DFT results

* Fm-3m Ca(100) on P4/mmm Ca3BN3(110): r2SCAN+rVV10 (remark: this method failed a lab check: work of separation) work of separation (WoS) 0.815 J/m²
* perovskite CaSnO₃(010) covered by NaCl(100): r2SCAN+rVV10 work of separation (WoS) 1.16 J/m², minimum distance across the interface d_min 2.30 angstrom, interfacial dipole energy -0.611 eV
* CoB(210) covered by Ti₂N(110): r2SCAN+rVV10 work of separation (WoS) 4.56 J/m², minimum distance across the interface d_min 2.23 angstrom, contact potential difference Φ(Ti₂N) − Φ(CoB) -1.93 eV
* P4/mmm TiAl(101) on Pm-3m ScRh3(111): r2SCAN+rVV10 work of separation (WoS) 5.00 J/m², minimum distance across the interface d_min 2.49 angstrom, contact potential difference Φ(TiAl) − Φ(ScRh₃) 0.107 eV
* NbRu(101) covered by Na(100): r2SCAN+rVV10 work of separation (WoS) 1.40 J/m², minimum distance across the interface d_min 2.79 angstrom, contact potential difference Φ(Na) − Φ(NbRu) -1.81 eV
* InGaP₂(112) [zincblende (110)] covered by AlGaAs₂(112) [zincblende (110)], coincidence cell 2: r2SCAN+rVV10 interfacial separation energy per unit area 1.88 J/m², closest atomic contact across the interface 2.36 angstrom, dipole at the interface 0.04 eV
* 4H SiC(112̄0) covered by Cs(110): r2SCAN+rVV10 (remark: this method failed a lab check: work of separation) work of separation (WoS) 0.823 J/m²
* rhombohedral BaTiO₃(112̄0) covered by LaSn₃(110): r2SCAN+rVV10 (remark: this method failed a lab check: work of separation) work of separation (WoS) 1.25 J/m²
* BeTe(100) covered by Pd₁₃Te₃(100): r2SCAN+rVV10 (remark: this method failed a lab check: work of separation) work of separation (WoS) 1.86 J/m²
* MgGeP₂(110) covered by CuAlSe₂(110): r2SCAN+rVV10 interfacial separation energy per unit area 1.57 J/m², closest atomic contact across the interface 2.22 angstrom, dipole at the interface 0.21 eV
* BiOI(001) covered by Ca₂ZnN₂(001): r2SCAN+rVV10 work of separation (WoS) 0.50 J/m², minimum distance across the interface d_min 3.33 angstrom
* tetragonal HfO₂(001) covered by Ag₃Sn(001), coincidence cell 3: r2SCAN+rVV10 (remark: this method failed a lab check: work of separation) work of separation (WoS) 0.539 J/m²
* P-6m2 ZrTe(11-20) on Fm-3m CeO2(111): r2SCAN+rVV10 (remark: this method failed a lab check: work of separation) work of separation (WoS) 2.20 J/m²
* ZnO(101̄0) covered by CsH(100): r2SCAN+rVV10 work of separation (WoS) 0.911 J/m², minimum distance across the interface d_min 1.62 angstrom, interfacial dipole energy -2.96 eV
* hexagonal CdSe(101̄0) covered by YB₂(112̄0): r2SCAN+rVV10 (remark: this method failed a lab check: work of separation) work of separation (WoS) 1.50 J/m²
* P63/mmc Sm(0001) on Fm-3m CaO(100): r2SCAN+rVV10 (remark: this method failed a lab check: work of separation) work of separation (WoS) 1.06 J/m²
* TiSi(001) covered by IrGe₄(0001): r2SCAN+rVV10 work of separation (WoS) 2.80 J/m², minimum distance across the interface d_min 2.42 angstrom, contact potential difference Φ(IrGe₄) − Φ(TiSi) 0.622 eV
* I4/mmm Na3PaF8(110) on Cc Cu2SiS3(010): r2SCAN+rVV10 work of separation (WoS) 0.823 J/m², minimum distance across the interface d_min 1.62 angstrom, interfacial dipole energy 0.237 eV
* GaP(110) covered by Ba₃P₂O₈(0001): r2SCAN+rVV10 work of separation (WoS) 0.224 J/m², minimum distance across the interface d_min 3.47 angstrom, interfacial dipole energy -0.334 eV
* GdAlO₃(100) covered by CaTiO₃(100), coincidence cell 2: r2SCAN+rVV10 work of separation (WoS) 3.38 J/m², minimum distance across the interface d_min 1.91 angstrom, interfacial dipole energy -0.440 eV
* YbIn(110) covered by TaAs₂(100): r2SCAN+rVV10 work of separation (WoS) 2.17 J/m², minimum distance across the interface d_min 2.66 angstrom, contact potential difference Φ(TaAs₂) − Φ(YbIn) 1.41 eV
* film of Ta(110) on MgF₂(110) (rutile type): r2SCAN+rVV10 (remark: this method failed a lab check: a work of adhesion's change between two substrates) interfacial cleavage energy 0.820 J/m², work of adhesion W_ad (at most 2γ_metal) 0.825 J/m², contact angle 135 degrees
* Nb₃Ge(100) covered by In(001): r2SCAN+rVV10 work of separation (WoS) 2.52 J/m², minimum distance across the interface d_min 2.77 angstrom, contact potential difference Φ(In) − Φ(Nb₃Ge) 0.26 eV
* Fm-3m Au(111) on P4/mmm K2PtCl4(001): r2SCAN+rVV10 (remark: this method failed a lab check: work of separation) work of separation (WoS) 0.237 J/m²